Simulation summary

1. NiSi in Fm-3m: vdW-DF2 volume of the unit cell (Z = 4) 117.1 Å³
2. MnFePd₄ in Cmmm, #65: r²SCAN volume of the unit cell 174.0 Å³, number of atoms in the cell 12